First-principles data

| Formula | Space group | Theory | Remark | Result |
|---|---|---|---|---|
| Mn₂CoPd | P4/mmm | DFT (PBE) | - | cell volume V (Z = 1) 53.94 Å³ |
| Sr2PbB3P3O15 | C2 | DFT (PBEsol) | - | cell volume V (48 atoms) 559.5 Å³ |
| BaSrSi₄ | C222₁ | PET-MAD-S 1.6+D3(BJ) (machine-learned potential) | - | cell volume V 572.5 Å³; number of formula units Z 4; volume per atom 23.85 Å³ |
| Rh₃Ni | P6₃/mmc | DFT (PBEsol) | - | cell volume V (Z = 2) 103.3 Å³ |
| Nb3TiCN2 | Imm2 | r²SCAN+SOC | - | cell volume V 166.6 Å³; number of atoms in the cell 14; volume per atom 11.90 Å³ |
| TiIn₂Ge | P2₁/c | DFT (r2SCAN) | - | cell volume V (Z = 20) 1719 Å³ |
| MgTiSn₄ | I4/mcm | DFT (r2SCAN) | - | cell volume V 573.4 Å³; number of atoms in the cell 24; volume per atom 23.89 Å³ |
| RbPb2F5 | I4/mmm | vdW-DF3-opt2 | - | cell volume V 293.9 Å³; number of formula units Z 2 |
| BeMn₃Se₄ | R3m | DFT (PBEsol) | not the ground state | cell volume V (hexagonal axes, Z = 3) 535.7 Å³ |
| K2NiF4-type Ca₂SiO₄ | - | vdW-DF3-opt1 | - | cell volume V (Z = 2) 147.9 Å³ |
| YTiInAl | P4mm | DFT (LDA) | not the ground state | cell volume V (Z = 1) 79.77 Å³ |
| B-Ta₂O₅ | - | DFT (PBEsol) | - | cell volume V (Z = 4) 335.9 Å³ |